Simulation summary

Q: What does PBEsol give for VTiTaGe3 (Imm2, orthorhombic)?
A: The volume of the unit cell (12 atoms) is 198.6 Å³.

Q: What does PBEsol give for Mg3ZnO4 (P4/nmm)?
A: The volume of the conventional unit cell (16 atoms) is 151.1 Å³.

Task: estimate the r2SCAN+U result for Cs2LiMnO4 (Pmn21, orthorhombic).
Answer: unit-cell volume 289.0 Å³ and number of formula units Z 2

Task: estimate the HSE06 result for Rh2CdIn3 (Fmmm).
Answer: unit-cell volume 503.9 Å³ and number of formula units Z 4

Task: estimate the r2SCAN result for Ti6NbBi (Amm2).
Answer: volume of the unit cell (Z = 2) 291.5 Å³

Task: estimate the r2SCAN result for YbCdPb (P-62m, hexagonal).
Answer: volume of the conventional unit cell (Z = 3) 243.5 Å³ and volume per atom 27.06 Å³

Q: What does PET-MAD-S 1.6 (machine-learned potential) give for CsRbCaBrI3 (Imm2)?
A: The unit cell volume (Z = 2) is 659.1 Å³ and the volume per atom is 47.08 Å³.

Task: estimate the r2SCAN result for Zn5Se4S (R3m, rhombohedral).
Answer: unit cell volume (hexagonal axes) 662.4 Å³ and number of atoms in the cell 30

Task: estimate the PET-OMat-S (machine-learned potential) result for Al4C2Ge (R3m, rhombohedral).
Answer: unit cell volume (hexagonal axes) 304.2 Å³ and number of atoms in the cell 21

Task: estimate the optB88-vdW result for antifluorite Li2Te (Fm-3m, cubic).
Answer: unit cell volume 282.5 Å³ and number of atoms in the cell 12

Q: What does r2SCAN give for Pd2Tl3 (P-3m1, trigonal)?
A: The conventional cell volume is 111.2 Å³ and the number of formula units Z is 1.

Q: What does PBEsol give for PbCuF4 (C2/m, monoclinic)?
A: The volume of the unit cell (Z = 2) is 182.0 Å³.

Task: estimate the PET-OMAD-S (machine-learned potential) result for GeBiSbSe4 (I-4m2, tetragonal).
Answer: cell volume V (14 atoms) 362.5 Å³

Task: estimate the r2SCAN result for Na3VO3S (R3c, rhombohedral).
Answer: volume of the conventional unit cell (hexagonal axes, 48 atoms) 759.8 Å³ and volume per atom 15.83 Å³

Q: What does r2SCAN give for Nb6ON5 (I4/mmm, tetragonal)?
A: The volume of the conventional unit cell is 304.8 Å³, the number of atoms in the cell is 24 and the volume per atom is 12.70 Å³.

Q: What does PET-OMAD-S (machine-learned potential) give for NiAl3 (Pmmm, orthorhombic)?
A: The conventional cell volume (Z = 1) is 55.04 Å³ and the volume per atom is 13.76 Å³.

Task: estimate the r2SCAN+rVV10 result for BeSe (P-3m1).
Answer: cell volume (Z = 2) 73.95 Å³ and volume per atom 18.49 Å³

Task: estimate the r2SCAN result for Nb6Mn4CoPd (I4/mmm, tetragonal).
Answer: volume of the conventional unit cell (Z = 2) 372.9 Å³ and volume per atom 15.54 Å³

Q: What does HISS give for Fe4Ni3Mn (Pmmm, orthorhombic) (remark: doubtful: it relaxed to a cell whose proportions differ from the given one's by over 8%)?
A: The unit cell volume (8 atoms) is 101.5 Å³ and the volume per atom is 12.69 Å³.

Task: estimate the r2SCAN+U+rVV10 result for FeTa2O6 (P-1, triclinic).
Answer: cell volume V 222.7 Å³ and number of formula units Z 2

Task: estimate the r2SCAN result for Sr4Nb2O9 (P-1, triclinic).
Answer: conventional cell volume 434.1 Å³ and number of atoms in the cell 30

Task: estimate the r2SCAN+U result for Mn5V4O12 (C2/c).
Answer: unit-cell volume (84 atoms) 935.8 Å³

Task: estimate the r2SCAN result for Pb3SnSe2Te2 (R3m, rhombohedral).
Answer: cell volume (hexagonal axes) 755.7 Å³, number of formula units Z 3 and volume per atom 31.49 Å³

Q: What does SevenNet-l3i5 (machine-learned potential) give for MoWN2 (P-6, hexagonal)?
A: The conventional cell volume is 131.4 Å³ and the number of formula units Z is 3.

Task: estimate the r2SCAN+rVV10 result for K5TlP2S (Imm2).
Answer: conventional cell volume 660.4 Å³ and number of formula units Z 2

Task: estimate the r2SCAN+U result for Na4FeIn3O8 (R-3m).
Answer: volume of the unit cell (hexagonal axes, Z = 3) 573.6 Å³ and volume per atom 11.95 Å³

Q: What does r2SCAN+rVV10 give for AgAl3Sb2Te2 (P-4m2, tetragonal)?
A: The volume of the conventional unit cell is 238.1 Å³ and the number of formula units Z is 1.

Task: estimate the PET-OMAD-S (machine-learned potential) result for Li2AgIn (F-43m, cubic).
Answer: unit cell volume 272.8 Å³ and number of atoms in the cell 16

Q: What does PBEsol give for AgCuHgSiS4 (I-4, tetragonal)?
A: The unit-cell volume is 322.8 Å³ and the number of formula units Z is 2.

Q: What does PBE give for MnCuP (P-62m)?
A: The cell volume is 115.6 Å³ and the number of formula units Z is 3.

Q: What does r2SCAN+rVV10 give for OsF7 (P-1, triclinic)?
A: The unit cell volume is 204.5 Å³, the number of atoms in the cell is 16 and the volume per atom is 12.78 Å³.

Q: What does MACE-MPA-0+D3(BJ) (machine-learned potential) give for LiCuHf2Se5 (Cmcm, orthorhombic)?
A: The unit cell volume is 756.7 Å³ and the number of formula units Z is 4.